Ni₂Rh₄Sn₂B in I4/mmm
functional: r²SCAN
mean net atomic charge of Ni from Bader analysis: 0.06 e
mean net atomic charge of Rh from Bader analysis: -0.46 e
mean net atomic charge of Sn from Bader analysis: 0.83 e
mean net atomic charge of B from Bader analysis: 0.09 e